First-principles data

BEEF-vdW predicts that Co4Hf3In4Ni4Zr (space group P-43m) (remark: doubtful) has a cell volume (16 atoms) of 250.3 Å³ and a volume per atom of 15.65 Å³.
DFT (r2SCAN) gives As2LuNaO7 (space group C2) a cell volume of 307.2 Å³ and a number of formula units Z of 2.
MACE-MPA-0 (machine-learned potential) predicts that Li2PbSb2O7 (space group I4/mmm) has a cell volume (Z = 2) of 297.8 Å³.
r2SCAN+D3(BJ) gives Pt2Se3Te3Ti (space group P31m) a cell volume (Z = 1) of 222.8 Å³.
DFT (PBEsol) gives CaCd3 (space group Pm-3m) a cell volume of 94.58 Å³ and a number of formula units Z of 1.
CHGNet 0.3.0 (machine-learned potential) predicts that FeB (space group P-6m2) has a cell volume (2 atoms) of 16.51 Å³ and a volume per atom of 8.257 Å³.
DFT (r2SCAN) gives ZnGe8N10 (space group R-3) a cell volume (hexagonal axes, 171 atoms) of 2392 Å³.
DFT (r2SCAN) predicts that In2Pd8V (space group C2/m) has a cell volume (22 atoms) of 345.4 Å³.
PET-OMat-S (machine-learned potential) gives GeSi3 (space group Cmcm) a cell volume of 338.1 Å³ and a number of formula units Z of 4.
PET-OMat-S (machine-learned potential) gives Br2Cl3Rb5 (space group Immm) a cell volume of 797.1 Å³ and a number of formula units Z of 2.
DFT (r2SCAN) gives Ti47RuBeGe47 (space group Pm) a cell volume of 1522 Å³, a number of formula units Z of 1 and a volume per atom of 15.85 Å³.
DFT (PBE) gives PbSeTeZn (space group R3m) a cell volume (hexagonal axes, Z = 3) of 405.6 Å³ and a volume per atom of 33.80 Å³.
MACE-MPA-0 (machine-learned potential) predicts that PbZrO3 (space group I4/m) has a cell volume (40 atoms) of 727.6 Å³ and a volume per atom of 18.19 Å³.
SevenNet-l3i5 (machine-learned potential) predicts that In2GaN2Sb (space group P3m1) has a cell volume (Z = 1) of 115.4 Å³.
r2SCAN+U predicts that AuCl6Cs2Mn (space group I4/mmm) has a cell volume of 582.8 Å³ and a number of atoms in the cell of 20.
SevenNet-l3i5 (machine-learned potential) gives ClCuIO2Sr2 (space group I4mm) a cell volume of 316.1 Å³ and a number of atoms in the cell of 14.